Calculated properties

At the PBEsol, harmonic, at constant volume level, RhRuSb2 [P2_1/m] (element: Sb) shows a harmonic heat capacity at 298 K by PBEsol of 94.8 J/(mol K). According to PBEsol, harmonic, at constant volume, Li3BO3 [R3m] has a harmonic heat capacity at 298 K by PBEsol of 113.4 J/(mol K). At the PBEsol, harmonic, at constant volume level, TbPd2Ge2 [I4/mmm] shows a harmonic heat capacity at 298 K by PBEsol of 119.0 J/(mol K). According to PBEsol, harmonic, at constant volume, TaN [P6_3/mmc] has a harmonic heat capacity at 298 K by PBEsol of 37.4 J/(mol K). Experimentally, TaN (phase not stated) has a heat capacity of 41 J/(mol K). At the PBEsol, harmonic, at constant volume level, SnIrEr [P-62m] shows a harmonic heat capacity at 298 K by PBEsol of 72.6 J/(mol K). At the PBEsol, harmonic, at constant volume level, BiAgTe2 [Fd-3m] shows a harmonic heat capacity at 298 K by PBEsol of 98.4 J/(mol K). According to PBEsol, harmonic, at constant volume, SnLa2Se4 [I-42d] (element: Sn) has a harmonic heat capacity at 298 K by PBEsol of 170.1 J/(mol K). According to PBEsol, harmonic, at constant volume, SnPb3Te4 [R-3m] has a harmonic heat capacity at 298 K by PBEsol of 197.6 J/(mol K).